DFT results

| crystal | space group | system | method | result |
|---|---|---|---|---|
| MgZnSSe | R3m | - | r²SCAN | V/N 23 A^3/atom |
| Ni5CuSi3 | P63/mcm | - | r²SCAN | unscreened plasma energy of the conduction electrons 4.93 eV; minimum unscreened plasma energy over polarizations 4.69 eV; lowest-energy plasmon 19.36 eV; Q_LSP (−ε′/ε″) at 633 nm 0.05; percentage of solar radiation absorbed by an opaque slab 43 %; T_lum (film thickness 10 nm) 35 % |
| Mg2CdSb2 | P42/nmc | temperature: 300 | Boltzmann equation in PET-MAD, on a structure that the potential relaxed and DFT didn't | MLIP-BTE fraction of phonon thermal conductivity arising from intermode tunneling at room temperature 17.49 %; four-phonon scattering fraction for heat-carrying phonons at room temperature (BTE, MLIP) 9.4 %; phonon mean free path at 50% cumulative lattice thermal conductivity at room temperature (BTE, machine-learning potential) 36.9 nm; 300 K lattice thermal conductivity (LTC) along a from the Peierls–Boltzmann equation using a machine-learned potential 1.08 W/m-K; MLIP-based phonon thermal conductivity in the b direction at room temperature from Boltzmann transport theory 1.08 W/m-K; c-axis phonon thermal conductivity κph at room temperature (Boltzmann transport equation, MLFF) 0.84 W/m-K |
| Na2Au2SeS | Amm2 | - | r²SCAN | electron effective mass for density of states calculations 1.3 m_0; CB effective density of states at room temperature 3.6e+19 per cm³; energy separation between the two lowest conduction bands 0.04 eV; mh 0.82 m_0; effective hole mass for density of states calculations 1.6 m_0; NV (300 K) 4.9e+19 per cm³ |
| Heusler Co2MnSi(110) | - | - | r2SCAN+rVV10 | E_vac − EF 4.8 eV |
| Hf4SnSe9Te | Cm | sheet, 1 layer | r2SCAN+D3(BJ) | cleaving energy 0.3 J m-2 |
| LaFe2GeSi | I4mm | - | r²SCAN | position of the reflectivity dip 460 nm; reflectance at the dip 40 % |
| Ba2GeO4 (dibarium germanate) | Pnma | - | r²SCAN | maximum polar LO phonon wavenumber 757 cm⁻¹ |
| C14H12BClN2O2 | C2/m | - | r2SCAN+rVV10 | 2p orbital population per O atom (occupied states) 4.9; mean energy of the filled oxygen 2p states measured from the valence band edge -3.30 eV; 2p orbital population per N atom (occupied states) 3.6; mean energy of the filled nitrogen 2p states measured from the valence band edge -3.62 eV; 3p orbital population per Cl atom (occupied states) 5.1; mean energy of the filled chlorine 3p states measured from the valence band edge -2.72 eV |
| Ba3Ag2Ge2 | C2/m | - | r²SCAN | ΔHf -0.5 eV/atom |
| P6/mmm YB2(11-20)/Cmce CoGe2(201) interface | - | - | r2SCAN+rVV10 | work of separation (WoS) 2.81 J m-2; shortest nearest-neighbour distance across the interface 2.12 Å; contact potential difference -1.78 eV |
| SrPdAs | P63/mmc | (10-12) surface, ending in PdAs over 2 Sr | r²SCAN | γ_surf 0.8 J m-2 |
| RbGe3As3 | Pnma | - | r2SCAN+rVV10 | distance to the convex hull 0.0 meV/atom; atomization energy per atom 3.43 eV/atom; calculated density 4.80 g/cm^3 |
| K3Tb2YO6 | C2/m | - | r2SCAN shifted to the HSE06 gap | long-wavelength index of refraction 1.81; ε∞ 3.26; n(589 nm) 1.83; Δn (long-wavelength limit) 0.073; optical birefringence at 589 nm 0.078; Abbe's number 42 |
| Heusler YPd2Sn | - | - | r²SCAN | Y phonon band center 149 cm⁻¹; Pd phonon band center 72 cm⁻¹; Sn phonon band center 112 cm⁻¹ |
| Zr6Pd5Zn | P-1 | - | r²SCAN | main component Vzz of the EFG tensor at Zn -2.87 ×10²¹ V/m²; asymmetry parameter η of the Zn EFG tensor 0.59; unsigned quadrupole coupling constant (QCC) of Zn 8.48 MHz; frequency of the uppermost Zn NQR line 2.40 MHz |